A 2D sheet of ZnSnBr6 (zinc tin bromide) was studied in r2SCAN, where its ionization potential equals 7.4 eV.
Within r2SCAN+rVV10, the (0001) β-ZrNI surface is found to have a surface ionization potential of 5.4 eV.
Within PW91, a 2D sheet of PtSe2 (platinum selenide) is found to have an ionization potential of 5.7 eV.
Within r2SCAN+rVV10, a 2D sheet of rhombohedral BiSbTe3 in R3m (layer count 3) (remark: doubtful) is found to have a surface ionization potential of 4.9 eV.
The (1 0 0) facet of tetragonal KLaTiO4 (potassium lanthanum titanium oxide) in P4/nmm (5.7 Å thick film) was studied in LDA, where its surface ionization potential equals 4.6 eV.
Within r2SCAN, the (0 1 1) facet of orthorhombic Li2PdO2 (lithium palladium oxide) in Immm is found to have a surface ionization potential of 3.9 eV.
the (0 1 0) monoclinic GeHfO4 surface in P21/m (5.8 Å thick film) was studied in PBE, where its surface ionization potential equals 7.5 eV.
the (0 1 0) monoclinic GaAl5P2As4 surface in Cm (6.0 Å thick film) was studied in HSE06@PBE, where its surface ionization potential equals 5.7 eV.
A 2D sheet of ordered AlSe0.5S0.5 (lattice fixed to that of Ga2SeS) was studied in HSE06@PBE (remark: doubtful), where its ionization potential equals 6.5 eV.
Within r2SCAN, the (11-20) rhombohedral TaSiC2 surface in R3m (6.4 Å thick film) is found to have a surface ionization potential of 4.4 eV.
The (1 0 0) facet of monoclinic Sr2TiO4 (strontium titanium oxide) in P21/c was studied in r2SCAN, where its surface ionization potential equals 5.7 eV.
Within PBE, a sheet of Sb2SeTe2 (remark: doubtful) is found to have an ionization potential of 5.0 eV.
A 2D sheet of MoSeTe was studied in PBE+D3(BJ) (remark: doubtful), where its ionization potential equals 4.7 eV.
Within r2SCAN+rVV10, the (11-20) wurtzite CuH surface is found to have a surface ionization potential of 4.5 eV.
the (0 0 1) Si-I surface (d_slab = 8.2 Å, hydrogen termination) was studied in HSE06, where its surface ionization potential equals 5.6 eV.
A 2D sheet of orthorhombic ordered W0.5Mo0.5O3 in Pmn21 (layer count 2) was studied in rev-vdW-DF2, where its surface ionization potential equals 8.4 eV.